1. ZnCrAlS4 (Imma): PBEsol+SOC largest spin moment on one atom 2.851 μB, largest orbital moment on one atom, in size 0.022 μB
2. Mn5Fe (Cmmm), (010) surface: r²SCAN work function 4.0 eV
3. Sn0.125Cd0.875Se (P63mc), configurationally random alloy: HSE (remark: The cell didn't keep the structure that is given, since its atoms moved up to 0.9 Å from their sites, so its values are those of a distorted form) calculated band gap with spin-orbit coupling 1.30 eV
4. GaCoRuZr (F-43m), neutral antisite zirconium on the gallium sublattice, 32-site supercell: r²SCAN density of states within about 0.4 eV of the Fermi level 0.376 states/eV per atom
5. B2 PdHf: r²SCAN states at Fermi level with spin-orbit coupling 0.79 per eV per atom
6. cubic SrTiO3(100)/orthorhombic RuSb2(010) interface, lattice match 2: r2SCAN+rVV10 work of separation 0.433 J/m², shortest distance across 2.95 Å, interface dipole 0.152 eV
7. In2CeCsI6 (R3): r2SCAN+U effective density of valence states at 300 K 1.3e+19 per cm³, distance to the next valence band of its spin 0.55 eV, distance to the valence top of the other spin 0.01 eV
8. RhCaF6 (R-3): r²SCAN bulk over shear modulus 1.19, longitudinal sound speed 3.10 km/s, transverse sound speed 1.95 km/s, mean sound speed 2.14 km/s, Debye temperature 261 K, minimum lattice thermal conductivity 0.65 W/(m K)